{"compound": "tetragonal silver(I) iodide", "space_group": "P4/nmm", "method": "GFN1-xTB (tight binding)", "remark": "doubtful: it relaxed to a cell whose proportions differ from the given one's by over 8%", "conventional cell volume (4 atoms) [Å³]": 125.6}
{"compound": "NiCrPr2O6", "space_group": "P2_1/c", "method": "PBE+U", "conventional cell volume (20 atoms) [Å³]": 240.2, "volume per atom [Å³]": 12.01}
{"compound": "C17H14ClIO2S", "space_group": "P-1", "method": "r²SCAN+rVV10", "conventional cell volume [Å³]": 775.4, "number of atoms in the cell": 72}
{"compound": "vacancy-ordered double perovskite rubidium hexabromostannate(IV)", "space_group": "Fm-3m", "method": "RPBE", "conventional cell volume (36 atoms) [Å³]": 1526, "volume per atom [Å³]": 42.38}
{"compound": "MgCaLi2F6", "space_group": "R-3", "method": "r2SCAN meta-GGA", "conventional cell volume (hexagonal axes) [Å³]": 351.6, "number of formula units Z": 3}
{"compound": "NbW2S4Se2", "space_group": "Cm", "method": "PBE+D3(BJ)", "conventional cell volume [Å³]": 333.6, "number of atoms in the cell": 18}
{"compound": "Cs3H(SH)2", "space_group": "C2", "method": "r²SCAN+rVV10", "conventional cell volume [Å³]": 428.0, "number of atoms in the cell": 16, "volume per atom [Å³]": 26.75}
{"compound": "PI4Cl3", "space_group": "P21/m", "method": "r²SCAN+D4", "conventional cell volume (16 atoms) [Å³]": 646.1, "volume per atom [Å³]": 40.38}